Calculated properties

## tetragonal AuAs2P (space group I-42d, #122), start: HSE06
G0W0 from HSE06 with spin-orbit coupling results
G0W0 class margin: 0.59 eV
signed inversion gap at the G0W0 level (negative when bands are inverted): -1.03 eV
lasting inversion energy E_inv at the G_0W_0 level: -0.59 eV